MgClF (space group P4/nmm) by HSE → calculated smallest direct gap 6.40 eV
AuTeBr7 (space group P-1) by HSE → calculated smallest direct gap 2.23 eV
Zr3N2S2Cl2 (space group P-3m1) by HSE → calculated smallest direct gap 2.59 eV
NaLi2PS4 (space group P-42m) by HSE → calculated smallest direct gap 4.40 eV, crystallographic density D_x 1.33 g/cm³, decomposition energy (negative if stable) 6 meV/atom